Within r²SCAN, In3Ag5O4 (C2/m, monoclinic) (remark: doubtful: it relaxed to a cell whose proportions differ from the given one's by over 8%) is found to have a unit-cell volume of 460.2 Å³ and a number of atoms in the cell of 24.
Cu2PtI4 (P-1, triclinic) was studied in HSE06+D3, where its unit-cell volume (Z = 1) equals 194.5 Å³.
Within HSE06, Ga6AlAsSb6 (Imm2, orthorhombic) is found to have a unit-cell volume (28 atoms) of 784.8 Å³.
Within HISS, NbAg5 (P4/mmm) is found to have a unit-cell volume (6 atoms) of 105.3 Å³.
Within r²SCAN, Y2Ni12Ge7 (P-6, hexagonal) is found to have a unit-cell volume (21 atoms) of 283.1 Å³ and a volume per atom of 13.48 Å³.
Within PBE+U, Ba3BVO7 (P63mc, hexagonal) is found to have a unit-cell volume (24 atoms) of 415.7 Å³.
ZnZr3 (P-6m2, hexagonal) was studied in MS-PBEl, where its unit-cell volume (4 atoms) equals 85.55 Å³.
Ag2PbAuCl8 (P2/m, monoclinic) was studied in r2SCAN+rVV10, where its unit-cell volume equals 315.8 Å³, its number of atoms in the cell equals 12 and its volume per atom equals 26.32 Å³.
Within revTPSS, pyrite FeS2 (Pa-3, cubic) is found to have a unit-cell volume of 155.2 Å³, a number of atoms in the cell of 12 and a volume per atom of 12.93 Å³.
Within r²SCAN, DyGa3 (R-3m, rhombohedral) is found to have a unit-cell volume (hexagonal axes) of 906.7 Å³, a number of atoms in the cell of 48 and a volume per atom of 18.89 Å³.
TaNbO5 (Pmc21) was studied in revPBE, where its unit-cell volume equals 179.9 Å³, its number of formula units Z equals 2 and its volume per atom equals 12.85 Å³.
Within MACE-MPA-0+D3(BJ) (machine-learned potential), GeO2 (Ima2, orthorhombic) is found to have a unit-cell volume of 462.4 Å³ and a number of atoms in the cell of 24.
CdPTe3 (R-3, rhombohedral) was studied in rev-vdW-DF2, where its unit-cell volume (hexagonal axes, Z = 6) equals 902.1 Å³.
CaAl2ZrO6 (Imm2) was studied in MACE-MPA-0 (machine-learned potential), where its unit-cell volume equals 205.5 Å³ and its number of formula units Z equals 2.
C6H10BrNPbS2 (P-1, triclinic) was studied in HSE06+D3, where its unit-cell volume (Z = 2) equals 517.3 Å³.
gamma′-AlNi3 was studied in EAM (force field), where its unit-cell volume equals 44.11 Å³, its number of atoms in the cell equals 4 and its volume per atom equals 11.03 Å³.